{"formula": "Ru-Rh compound RuRh", "sg": "I41/amd, no. 141", "xc": "DFT-r2SCAN", "volume of the conventional unit cell [Å³]": 108.9, "number of formula units Z": 4}
{"formula": "Zr4Sb2O13", "sg": "C2/c, no. 15", "xc": "DFT-r2SCAN", "volume of the conventional unit cell (76 atoms) [Å³]": 892.2}